First-principles data

Pd4YAs2 in Cmmm, #65 by r2SCAN => conventional cell volume (Z = 2) 245.4 Å³, volume per atom 17.53 Å³
MgFeGa in Cmcm by r2SCAN => conventional cell volume (Z = 8) 371.5 Å³
MnSbF8 in Pbam, #55 by r²SCAN+U+rVV10 => conventional cell volume (Z = 2) 255.6 Å³
Zr2CN in P4/mmm, #123 by r2SCAN => conventional cell volume 50.20 Å³, number of atoms in the cell 4
FeCo2Be in P4/mmm by r2SCAN => conventional cell volume 80.56 Å³, number of formula units Z 2
Ta3B2 in P4/mbm, #127 by OFR2 => conventional cell volume (10 atoms) 124.9 Å³
Au2RhSc in I-4m2, #119 by r2SCAN => conventional cell volume 133.8 Å³, number of atoms in the cell 8
BaHgS2 in R-3m by PET-OMat-S (machine-learned potential) => conventional cell volume (hexagonal axes) 482.4 Å³, number of atoms in the cell 12
ZrIn2PbO6 in R32, #155 by r2SCAN => conventional cell volume (hexagonal axes, 30 atoms) 407.5 Å³
SnNi2Mg in Fm-3m, #225 by r2SCAN => conventional cell volume (Z = 4) 228.0 Å³
Na3AlF6 in P21/c by r2SCAN => conventional cell volume (20 atoms) 230.4 Å³
Pt3Mg in Pm-3m, #221 by r²SCAN+rVV10 => conventional cell volume 59.96 Å³, number of formula units Z 1
PtDyGe2 in Immm, #71 by r2SCAN => conventional cell volume 614.4 Å³, number of formula units Z 8, volume per atom 19.20 Å³
PtCoTi6 in I4/mmm, #139 by HSE06 => conventional cell volume 247.9 Å³, number of formula units Z 2
SnMoTe4 in P-6m2 by r²SCAN+rVV10 => conventional cell volume 170.6 Å³, number of atoms in the cell 6
Be15Cu8Ta6 in Fm-3m, #225 by r2SCAN => conventional cell volume 1246 Å³, number of atoms in the cell 116, volume per atom 10.74 Å³
TiNb3N4 in P-6m2, #187 by PET-OMat-S (machine-learned potential) => conventional cell volume (Z = 1) 86.51 Å³, volume per atom 10.81 Å³
ordered BeSnAs1.5P0.5 in C2, #5 by r2SCAN => conventional cell volume (16 atoms) 345.9 Å³
ordered Sc0.3In0.1Ga0.2Al0.4N in C2, #5 by HSE06 => conventional cell volume (40 atoms) 487.7 Å³
ZnHgRb2P2 in Imm2, #44 by r²SCAN+rVV10 => conventional cell volume 329.3 Å³, number of formula units Z 2, volume per atom 27.44 Å³
Al2PtLi in Fm-3m, #225 by LDA => conventional cell volume (Z = 4) 213.9 Å³
bismuth tellurium bromide in P21/m, #11 by MACE-MPA-0+D3(BJ) (machine-learned potential) => conventional cell volume 212.3 Å³, number of atoms in the cell 6
SrMo6S8 in R-3 by MACE-MPA-0 (machine-learned potential) => conventional cell volume (hexagonal axes, 45 atoms) 862.2 Å³
Al4Ni7Nb4 in P-43m, #215 by r2SCAN => conventional cell volume (15 atoms) 205.3 Å³
Mo2CaSrO8 in I-4, #82 by PBEsol => conventional cell volume 326.6 Å³, number of formula units Z 2
Cr2Pd3Pt5 in Pm by r2SCAN (remark: not the ground state) => conventional cell volume (10 atoms) 149.3 Å³
Sc2Ge2S7 in C2/m, #12 by r2SCAN => conventional cell volume 512.0 Å³, number of formula units Z 2, volume per atom 23.27 Å³
Au4Mg2SiGeS6Se2 in Cm by PET-MAD-S 1.6 (machine-learned potential) => conventional cell volume 718.3 Å³, number of atoms in the cell 32, volume per atom 22.45 Å³
TaCuK2S4 in Fddd, #70 by HSE06 => conventional cell volume 1749 Å³, number of atoms in the cell 64
YMnRuSi2 in I-4m2 by HISS => conventional cell volume (Z = 2) 164.8 Å³, volume per atom 16.48 Å³
Mg2YIn3 in Cmmm by PET-OMAD-S (machine-learned potential) => conventional cell volume (12 atoms) 276.4 Å³
PaIn3Ca2Te6 in C2/m, #12 by r²SCAN+rVV10 => conventional cell volume 811.9 Å³, number of atoms in the cell 24, volume per atom 33.83 Å³